Calculated properties

Compound, Symmetry, Method, Result
CaRu2SiP, I4mm, DFT (r2SCAN), E above hull 0.0 meV/atom; atomisation energy per atom 5.48 eV atom⁻¹; N(E_F) 0.53 per eV per atom; bare Sommerfeld coefficient 6.20 mJ/(mol K²); ρ_calc 6.13 g/cm3
YFe2CP, Cmcm, DFT (r2SCAN), E above hull 115 meV/atom; atomisation energy per atom 5.52 eV atom⁻¹; N(E_F) 0.22 per eV per atom; bare Sommerfeld coefficient 2.60 mJ/(mol K²); ρ_calc 6.09 g/cm3
Sc2HfIr2, P-3m1, DFT (r2SCAN), E above hull 33 meV/atom; atomisation energy per atom 6.68 eV atom⁻¹; N(E_F) 0.52 per eV per atom; bare Sommerfeld coefficient 6.15 mJ/(mol K²); ρ_calc 11 g/cm3; formation enthalpy with spin-orbit coupling -0.940 eV atom⁻¹
CaMgAu4, P6/mmm, DFT (r2SCAN), E above hull 82 meV/atom; atomisation energy per atom 3.46 eV atom⁻¹; N(E_F) 0.32 per eV per atom; bare Sommerfeld coefficient 4.56 mJ/(mol K²); ρ_calc 11.37 g/cm3; formation enthalpy with spin-orbit coupling -0.549 eV atom⁻¹
Hg3UCl6, C2/c, r²SCAN+rVV10, E above hull 40 meV/atom; atomisation energy per atom 2.97 eV atom⁻¹; N(E_F) 0.04 per eV per atom; bare Sommerfeld coefficient 0.9 mJ/(mol K²); ρ_calc 5.65 g/cm3; formation enthalpy with spin-orbit coupling -1.363 eV atom⁻¹
Ti2CrGe6, C222, DFT (r2SCAN), E above hull 106 meV/atom; atomisation energy per atom 4.21 eV atom⁻¹; N(E_F) 0.31 per eV per atom; bare Sommerfeld coefficient 6.57 mJ/(mol K²); ρ_calc 6.94 g/cm3
CaZn2GaGe, Imm2, DFT (r2SCAN), E above hull 13 meV/atom; atomisation energy per atom 2.75 eV atom⁻¹; N(E_F) 0.18 per eV per atom; bare Sommerfeld coefficient 2.15 mJ/(mol K²); ρ_calc 5.54 g/cm3
Y3SnTe2, Immm, r²SCAN+rVV10, E above hull 0.0 meV/atom; atomisation energy per atom 5.01 eV atom⁻¹; N(E_F) 0.31 per eV per atom; bare Sommerfeld coefficient 4.44 mJ/(mol K²); ρ_calc 6.02 g/cm3; formation enthalpy with spin-orbit coupling -1.421 eV atom⁻¹
ScIrB4, Pbam, DFT (r2SCAN), E above hull 15 meV/atom; atomisation energy per atom 6.61 eV atom⁻¹; N(E_F) 0.22 per eV per atom; bare Sommerfeld coefficient 3.06 mJ/(mol K²); ρ_calc 8.12 g/cm3; formation enthalpy with spin-orbit coupling -0.625 eV atom⁻¹
AgCrCl6, C2/m, r²SCAN+U+rVV10, E above hull 79 meV/atom; N(E_F) 0.40 per eV per atom; bare Sommerfeld coefficient 7.52 mJ/(mol K²); ρ_calc 3.37 g/cm3
MgVSn4, I4/mcm, DFT (r2SCAN), E above hull 85 meV/atom; atomisation energy per atom 3.26 eV atom⁻¹; N(E_F) 0.39 per eV per atom; bare Sommerfeld coefficient 5.58 mJ/(mol K²); ρ_calc 6.60 g/cm3; formation enthalpy with spin-orbit coupling -0.022 eV atom⁻¹
YZn2In2, I4/mmm, DFT (r2SCAN), E above hull 53 meV/atom; atomisation energy per atom 2.75 eV atom⁻¹; N(E_F) 0.20 per eV per atom; bare Sommerfeld coefficient 2.40 mJ/(mol K²); ρ_calc 7.06 g/cm3